Computed values

According to r2SCAN, a-Si-Al-Ca-O-N (cation ratio Si:Al:Ca = 61:24:15, N/(N+O) = 0.16) (remark: a learned potential made the glass) has a static dielectric constant of 6.695.
At the r2SCAN level, amorphous La29Hf26Al24Zr21 oxynitride with 6% N (remark: a learned potential made the glass) shows a static dielectric constant of 19.127.
At the r2SCAN level, a-LaHfYOx (La:Hf:Y = 50:45:5) (remark: a learned potential made the glass) shows a static dielectric constant of 22.2.
According to r2SCAN, a-Sn-In-Zn-O (cation ratio Sn:In:Zn = 41:39:20) (remark: a learned potential made the glass) has a static dielectric constant of 16.501.
According to r2SCAN, a-In-Sn-Zn-O (cation ratio In:Sn:Zn = 38:31:31) (remark: a learned potential made the glass) has a static dielectric constant of 15.523.
At the r2SCAN level, amorphous Zr56La36Hf8 oxide (remark: a learned potential made the glass) shows a static dielectric constant of 22.963.
At the r2SCAN level, amorphous Ge44Se36S20 (remark: a learned potential made the glass) shows a static dielectric constant of 14.356.